Calculated properties

PtFe5 in Cmmm, no. 65 was studied in PET-OMat-S (machine-learned potential), where its cell volume per atom equals 12.6 Å^3/atom. SbSO in I4/mmm, no. 139 (ε_[110] = +1%, uniaxial) was studied in r2SCAN-L, where its DOS near E_F (about ±0.2 eV) equals 0.088 states/eV per atom. Within r2SCAN+rVV10 with HSE06 band edges, C at the As position in ordered InAs0.875P0.125 in F-43m, no. 216 (crystallographic site 4a located at 0, 0, 0) is found to have an acceptor ionization energy (-/0) of 0.03 eV and a (-/0) charge transition level below the CBM of 0.51 eV. Within r2SCAN with HSE06's shift, a-Ge0.11Sb0.12Se0.77 (remark: a learned potential made the glass; this method failed a lab check: Tauc gap, between like materials) is found to have a computed Tauc gap energy E_T of 1.492 eV.